First-principles data

| Crystal | Space group | System | experiment | Functional | Remark | Result |
|---|---|---|---|---|---|---|
| Zr6In5Al | Immm, No. 71 | - | - | r2SCAN | - | colour CIELAB (L*) 73; colour CIELAB (a*) 3; colour CIELAB (b*) 0.00; colour CIELAB (C*) 3 |
| Rb2BiPuS4 | P2/m, No. 10 | - | - | r²SCAN+rVV10 | - | nearest neighbours (Pu–S) 2.82 Å; nearest neighbours (Bi–S) 2.85 Å; nearest neighbours (Rb–S) 3.30 Å |
| MgIn2Te4 | P-42m, No. 111 | - | - | r²SCAN+rVV10 | - | volume 35.2 Å³ per atom |
| NdOsO4 | Pna21 | - | - | r2SCAN | - | electrons per atom (filled shells, Nd 5d) 1.1; band centre from the valence band top (filled shells, Nd 5d) -4.19 eV; electrons per atom (filled shells, Os 5d) 5.3; band centre from the valence band top (filled shells, Os 5d) -4.49 eV; electrons per atom (filled shells, O 2p) 4.9; band centre from the valence band top (filled shells, O 2p) -3.96 eV |
| CaMg2MnH8 | P-3m1, No. 164 | - | - | r²SCAN shifted to the HSE06 gap | - | computed onset above band gap 0.51 eV; onset of direct absorption at 10 per μm 2.81 eV; direct absorption at 589 nm 0.00 per μm; efficiency of an ideal solar cell 0.5 μm thick by direct absorption 5.4 % |
| Fr3InSb2 | Ibam, No. 72 | - | - | r²SCAN+rVV10 | - | band centre from the valence band top (filled shells, Sb 5p) -1.07 eV |
| tetragonal Ba2ZrS4 (001) grown on rhombohedral SrZrN2 (10-14) | - | - | - | r²SCAN+rVV10 with HSE06 band edges | - | valence offset (film less substrate) -0.95 eV; conduction offset (film less substrate) -0.73 eV |
| SrYAuTe3 | P2_1/m, No. 11 | electron carriers | - | HSE06+SOC | - | Seebeck coefficient at 300 K (doping 1e+18 per cm³) -385 μV/K; Seebeck coefficient at 300 K (doping 1e+19 per cm³) -196 μV/K; Seebeck coefficient at 300 K (doping 1e+20 per cm³) -63 μV/K |
| Cu3Ni(OH)6Br2 | R-3m | - | - | r²SCAN+U shifted to the HSE06 gap | - | refractive index at 589 nm (across c) 1.97; refractive index at 589 nm (along c) 1.88 |
| Ta2AsPO10 | P-4m2, No. 115 | - | - | r2SCAN | - | static dielectric constant 13.7 |
| Tl3La(BO3)4 | R32, No. 155 | - | - | r²SCAN shifted to the HSE06 gap | - | refractive index at long wavelengths 1.91; electronic permittivity 3.66; refractive index at 589 nm 1.96; birefringence at long wavelengths 0.100; birefringence at 589 nm 0.117; Abbe number 26 |
| TaAlB(100) | Cmcm, No. 63 | 4.9 Å thick layer | - | r2SCAN | - | mean distance to the nearest neighbour 2.215 Å; distance between the film's outermost nuclei 3.612 Å; shortest distance between two atoms 1.698 Å |
| Cu6ZnGe | P-6m2, No. 187 | - | - | r2SCAN | - | permittivity at 633 nm (ε1) -16; permittivity at 633 nm (ε2) 11 |
| kyanite (Al2SiO5) | - | (001)-plane biaxial strain: +2% | unstrained Al2SiO5 (kyanite, P-1): band gap = 9.4 eV (300 K, normal-incidence specular reflectance) | DD-r²SCANH | doubtful: a label or description may not fit the structure that was computed | computed band gap 9.43 eV |
| InGa2Te2Se | Cm | +3% biaxial strain in the (001) plane | - | r²SCAN+D3(BJ) | - | lowest optical phonon at the zone centre (negative if imaginary) 36.19 cm⁻¹ |
| In0.25Ga0.75As0.25Sb0.75–In0.375Al0.5Ga0.125As heterointerface, coherently strained to (001)-oriented In0.625Al0.375As | - | - | - | HSE06+SOC | - | electron barrier from the first layer into the second 0.00434 eV; hole barrier from the first layer into the second 0.885 eV; computed first layer's gap 0.396 eV; computed second layer's gap 1.29 eV |